{"compound": "α-cristobalite SiO2", "space_group": "P41212, No. 92", "system": "-1.5% (001) biaxial strain", "lab value": "unstrained SiO2 (cristobalite, P41212): static permittivity 3.81 (ceramic, microwave frequency)", "method": "DFT-PBEsol", "εs": 4}
{"compound": "In2BP2As", "space_group": "I-4m2", "method": "PET-OMAD-S (machine-learned potential)", "remark": "without LO-TO splitting", "ω_max(Γ) [1/cm]": 585}